DFT results

ZrAgAl (P-62m) by OFR2 → unit cell volume 165.2 Å³, number of atoms in the cell 9
NiIrCo (P3m1) by SevenNet-0 (machine-learned potential) → unit cell volume (Z = 1) 37.17 Å³, volume per atom 12.39 Å³
Zn3Ga3Al2 (P-1) by r2SCAN meta-GGA → unit cell volume 129.9 Å³, number of formula units Z 1, volume per atom 16.24 Å³
Hf5ZrO3 (R3) by r2SCAN meta-GGA → conventional cell volume (hexagonal axes) 416.6 Å³, number of atoms in the cell 27
Zn8La4C4As3P (I4mm) by GGA-PBE → volume of the conventional unit cell (Z = 2) 765.9 Å³
MgSnO3 (R32) by PET-OMat-S (machine-learned potential) → unit cell volume (hexagonal axes, 30 atoms) 351.1 Å³
YFeO3 (P63cm) by r2SCAN+U → conventional cell volume 375.6 Å³, number of formula units Z 6
Mn3CuF8 (P-42m) by GGA-PBEsol → unit cell volume 135.8 Å³, number of formula units Z 1
Mg3SSe2 (P3m1) by GGA-PBEsol → unit cell volume 298.6 Å³, number of atoms in the cell 12, volume per atom 24.89 Å³
CoPt3Ni2Si3 (Imm2) by HSE06 hybrid DFT → unit cell volume (Z = 2) 238.7 Å³
cristobalite-type AlPO4 (I-4) by PW91 → unit cell volume (12 atoms) 178.5 Å³
Sc2Cr3O12 (R-3) by r2SCAN+rVV10 → unit cell volume (hexagonal axes, Z = 6) 1656 Å³
ThPb3 (Pm-3m) by GGA-PBE → unit cell volume (4 atoms) 119.3 Å³
K2In2IBr5 (P1) by HSE06 hybrid DFT → unit-cell volume 388.5 Å³, number of formula units Z 1
Mn2SiMoC4 (P3m1) by r2SCAN meta-GGA → unit cell volume (8 atoms) 91.30 Å³
TiNbSn2 (Pmm2) by r2SCAN meta-GGA → cell volume V (44 atoms) 887.0 Å³
Li2AgBiS4 (I-42m) by r2SCAN meta-GGA → conventional cell volume (16 atoms) 369.2 Å³
CsSb (Pnma) by r2SCAN+rVV10 → unit cell volume (8 atoms) 363.5 Å³
FeCo3 (Pm-3m) by r2SCAN meta-GGA → unit cell volume (Z = 1) 44.24 Å³, volume per atom 11.06 Å³
WSSe (R3m) by GFN1-xTB (tight binding) (remark: doubtful: it relaxed to a cell whose proportions differ from the given one's by over 8%) → volume of the conventional unit cell (hexagonal axes) 159.1 Å³, number of formula units Z 3
Ga4P3N (P-43m) by DFT-LDA → conventional cell volume (8 atoms) 138.5 Å³
hexagonal PtPb by r2SCAN meta-GGA → unit cell volume 89.78 Å³, number of atoms in the cell 4
Ti2PtRe (P4/mmm) by GGA-PBEsol → unit cell volume 59.53 Å³, number of atoms in the cell 4, volume per atom 14.88 Å³
L12 Ni3Co (Pm-3m) by HISS → unit cell volume 44.33 Å³, number of atoms in the cell 4
Y2MgN (P63/mmc) by r2SCAN meta-GGA → unit cell volume (Z = 2) 176.7 Å³
LiNb2O5 (Pmmn) by GGA-PBEsol → unit cell volume 194.0 Å³, number of atoms in the cell 16
WMo2 (Cmcm) by GGA-PBEsol → cell volume (Z = 4) 185.4 Å³
BaAlBO4 (F-43m) by HSE06 hybrid DFT → cell volume (28 atoms) 393.7 Å³
Y2Se (Cmcm) by r2SCAN meta-GGA → unit cell volume (Z = 4) 335.2 Å³
ordered InP0.5As0.5 (P3m1) by GGA-PBEsol → unit cell volume (8 atoms) 213.9 Å³
CaSc4Zn5 (P4/mmm) by GGA-PBEsol → unit cell volume 189.1 Å³, number of atoms in the cell 10, volume per atom 18.91 Å³
KAgC2O5 (P1) by r2SCANh → unit cell volume 121.7 Å³, number of atoms in the cell 9, volume per atom 13.52 Å³